Ta2WSi6 in C222 was studied in GGA-PBEsol, where its unit cell volume (Z = 2) equals 251.3 Å³ and its volume per atom equals 13.96 Å³. CuRhAl in Pmmm, #47 was studied in GGA-PBEsol, where its unit cell volume (3 atoms) equals 47.13 Å³. Within HSEsol, Rb2SnMg2Te4 in C2/m is found to have a unit cell volume of 633.3 Å³, a number of atoms in the cell of 18 and a volume per atom of 35.18 Å³. Ga3NAsSb in Cm, #8 was studied in PET-OMAD-S (machine-learned potential), where its unit cell volume equals 236.2 Å³ and its number of formula units Z equals 2. Within r²SCAN+rVV10, Tl4SnS3 in P2_1/c, #14 is found to have a unit cell volume (Z = 4) of 924.5 Å³. Within OFR2, VB2 in P6_3/mmc, #194 is found to have a unit cell volume (12 atoms) of 99.43 Å³. NaRhO2 in R3m, #160 was studied in HSE, where its unit cell volume (hexagonal axes, 12 atoms) equals 131.9 Å³. Within GGA-PBEsol, HfSnSi2O8 in I-4m2 is found to have a unit cell volume of 258.1 Å³, a number of atoms in the cell of 24 and a volume per atom of 10.75 Å³. IrPt in C2/m, #12 was studied in MACE-MPA-0 (machine-learned potential), where its unit cell volume equals 119.2 Å³ and its number of formula units Z equals 4. Within vdW-DF3-opt1, Sc5Ir4In in P4/mmm, #123 is found to have a unit cell volume (10 atoms) of 175.5 Å³ and a volume per atom of 17.55 Å³. MgCd4S3Te2 in I-4m2, #119 was studied in r²SCAN, where its unit cell volume equals 574.3 Å³ and its number of formula units Z equals 2. CaLaAlSn in Amm2 was studied in HSE, where its unit cell volume equals 241.7 Å³ and its number of formula units Z equals 2. Ga2AlN3 in Imm2, #44 was studied in DFT-LDA, where its unit cell volume (Z = 2) equals 130.1 Å³ and its volume per atom equals 10.84 Å³. Ni2B in P6_3/mmc, #194 was studied in r²SCAN-L, where its unit cell volume (6 atoms) equals 55.69 Å³ and its volume per atom equals 9.282 Å³. BiNbC2 in R3m, #160 was studied in PBE+D3(BJ), where its unit cell volume (hexagonal axes, 12 atoms) equals 220.1 Å³. Mo3GaC2 in P6_3/mmc, #194 was studied in HSE, where its unit cell volume equals 146.2 Å³ and its number of formula units Z equals 2. Within HSE, BaSrCa2Zn2Te6 in Amm2 is found to have a unit cell volume (24 atoms) of 792.3 Å³. TaMn2Pd8 in C2/m, #12 was studied in r²SCAN, where its unit cell volume equals 330.7 Å³ and its number of formula units Z equals 2. L10 PdAu in P4/mmm was studied in MACE-MPA-0 (machine-learned potential), where its unit cell volume equals 33.53 Å³ and its number of formula units Z equals 1. TiVSi4 in F222, #22 was studied in PET-OMAD-S (machine-learned potential), where its unit cell volume (24 atoms) equals 315.0 Å³ and its volume per atom equals 13.12 Å³. Within r²SCAN+U, CrV7O8 in C2/m, #12 is found to have a unit cell volume (32 atoms) of 327.7 Å³. Within r²SCAN+rVV10, Sr4SmAsS4 in I4/m, #87 is found to have a unit cell volume of 541.6 Å³ and a number of atoms in the cell of 20. Within GGA-PBEsol, ScTlGeF6 in P312, #149 is found to have a unit cell volume (Z = 1) of 166.0 Å³ and a volume per atom of 18.45 Å³. Within r²SCAN+SOC, ScInZr2N4 in Cmmm, #65 is found to have a unit cell volume of 193.0 Å³ and a number of formula units Z of 2.